First-principles data

UAg₂Ge₂ in I4/mmm / SevenNet-0 (machine-learned potential) / cell volume per atom 20.2 Å3/atom
CsKCd2SPo2 in Cm, +2.4% biaxial strain in the (001) plane / r2SCAN+rVV10 / theoretical min. direct gap 1.412 eV
Ni₃GaAl₂ in P4/mmm / DFT-r2SCAN / reflectance at 450 nm 46 % / reflectance at 550 nm 37 % / reflectance at 633 nm 32 % / reflectance at 650 nm 33 %
Pd₃Au₃In in R3̄m / DFT-r2SCAN / reflectance at 450 nm 50 % / reflectance at 550 nm 59 % / reflectance at 633 nm 63 % / reflectance at 650 nm 64 %
LaY₂Mg₃Ir₂Pt in Amm2 / DFT-r2SCAN / plasma frequency ω_p 2.80 eV / RMS Fermi velocity 3.58 ×10⁵ m/s / bulk resistivity × electron mean free path 24.7 ×10⁻¹⁶ Ω m² / smallest intraband plasma frequency 2.30 eV / Drude plasma energy (maximum over directions) 3.54 eV / ρ × λ (best axis) 15.3 ×10⁻¹⁶ Ω m²
BaSrNF in R3m / DFT-HSE06 / theoretical band gap 2.81 eV
LiCdSeH in R3̄m / DFT-HSE06 / volumetric mass density 4.326 g/cm³ / mean nearest-neighbor separation 2.226 Å / lattice parameter along the a axis 4.071 Å / unit cell dimension c 31.99 Å / mean distance between the Cd site and its first-shell neighbors 1.800 Å
C₁₆H₁₆Cl₂N₄O₆ in P1̄ / r2SCAN+rVV10 / electron effective mass at 2° from the normal to the bc plane 1.9 m_e / electron mass 13° off the ab-plane normal 9.3 m_e / m_e* at 11° from b 23 m_e
amorphous As₂₉Ge₂₈S₃₀Se₁₃ / r2SCAN+rVV10 (remark: a learned potential made the glass) / gravimetric density 3.935 g/cm³ / elastic modulus (E) 26.411 GPa / ⟨CN⟩ 2.833 / bond length (mean) 2.369 Å / energy of formation ΔE_f -0.118 eV/atom
Hf9In2Ga in P4/mmm / DFT-r2SCAN / average QTAIM charge of Hf 0.44 e / average QTAIM charge of In -1.29 e / average QTAIM charge of Ga -1.36 e
(110) Y₂IrNi surface in Fm3̄m, 11.9 Å thick film / DFT-r2SCAN / surface energy 1.30 J m⁻²
YCo₄Ir in P6̄m2 / r2SCAN with spin-orbit coupling, self-consistent / K (self-consistent r2SCAN+SOC) 23.84 MJ/m³ / self-consistent r2SCAN magnetic anisotropy energy per magnetic atom 3.271 meV